Within r2SCAN+U+rVV10, K3InCr2Cl9 [P-3m1, no. 164] is found to have a formation enthalpy of -1.7 eV per atom. Within DFT-HSE06, NbGaN2 [P3m1] is found to have a formation enthalpy of -0.4 eV per atom. Cu2Sb2Se3 [P2_1/m, no. 11] was studied in r2SCAN+rVV10, where its formation enthalpy equals -0.2 eV per atom. SrReF6 [R-3m, no. 166] was studied in AM05 (remark: doubtful: it includes the strain energy of another functional's geometry), where its formation enthalpy equals -2.6 eV per atom. Within revPBE, lanthanum oxytelluride (La2O2Te) [I4/mmm, no. 139] is found to have a formation enthalpy of -2.9 eV per atom. Mg2PdCu [P4/mmm, no. 123] was studied in DFT-r2SCAN, where its formation enthalpy equals -0.4 eV per atom. Within DFT-PBEsol, ScHf4Tl5 [P4/mmm, no. 123] is found to have a formation enthalpy of -0.1 eV per atom. Mn4Fe2AlGa [Pmmm, no. 47] (1 + 1 superlattice) was studied in DFT-HSE06 (remark: doubtful: it includes the strain energy of another functional's geometry), where its formation enthalpy equals 0.3 eV per atom.